First-principles data

DFT (r2SCAN) gives Y2AgAu3Al4 in P-4m2 a resistivity times mean free path along worst axis of 19.3 ×10⁻¹⁶ Ω m².
DFT (r2SCAN) predicts that the cerium protactinium oxide Ce2PaO6 in P-3m1 has a resistivity times mean free path along worst axis of 718 ×10⁻¹⁶ Ω m² and a spin polarisation of current of 100 %.
DFT (r2SCAN) predicts that NbPt6Ag in P4/mmm has a resistivity times mean free path along worst axis of 13.5 ×10⁻¹⁶ Ω m².
DFT (r2SCAN) predicts that Ti5PtZn2 in I4/mmm has a resistivity times mean free path along worst axis of 69.8 ×10⁻¹⁶ Ω m².
DFT (r2SCAN) predicts that Sc4NiC2Bi in P-6m2 has a resistivity times mean free path along worst axis of 204 ×10⁻¹⁶ Ω m².
DFT (r2SCAN) predicts that ZrTiRh6 in P63/mmc has a resistivity times mean free path along worst axis of 9.93 ×10⁻¹⁶ Ω m².
DFT (r2SCAN) gives the Ba-Pd-Zn compound Ba3Pd3Zn in Cmcm a resistivity times mean free path along worst axis of 38.3 ×10⁻¹⁶ Ω m².
DFT (r2SCAN) gives the Fe-Pd-Al compound FePd6Al in Cmmm a resistivity times mean free path along worst axis of 17.0 ×10⁻¹⁶ Ω m² and a spin polarisation of current of 51 %.
DFT (r2SCAN) predicts that YMn6Si6 in P6/mmm has a resistivity times mean free path along worst axis of 99.7 ×10⁻¹⁶ Ω m².
DFT (r2SCAN) predicts that the Li-Rh-Ga compound LiRhGa5 in P4/mmm has a resistivity times mean free path along worst axis of 13.5 ×10⁻¹⁶ Ω m².
DFT (r2SCAN) gives the Sr-In-Ga compound SrInGa in Imm2 a resistivity times mean free path along worst axis of 56.7 ×10⁻¹⁶ Ω m².
DFT (r2SCAN) gives the Nd-Mn-Sn compound Nd3Mn4Sn4 in Immm a resistivity times mean free path along worst axis of 42.4 ×10⁻¹⁶ Ω m².
DFT (r2SCAN) gives the scandium palladium telluride ScPd5Te in P4/mmm a resistivity times mean free path along worst axis of 38.6 ×10⁻¹⁶ Ω m².
DFT (r2SCAN) gives Sr4Pt2Ag in R-3m a resistivity times mean free path along worst axis of 24.3 ×10⁻¹⁶ Ω m².
r2SCAN+rVV10 predicts that Cu3TeS in P21/m has a resistivity times mean free path along worst axis of 42.3 ×10⁻¹⁶ Ω m².
DFT (r2SCAN) gives the Fe-Ni compound Fe2Ni in Immm a resistivity times mean free path along worst axis of 9.75 ×10⁻¹⁶ Ω m² and a spin polarisation of current of 65 %.